Calculated properties

At the DFT (r2SCAN) level, Sr3Zn3Al (C2/m) shows a computed Eg of 0.0 eV.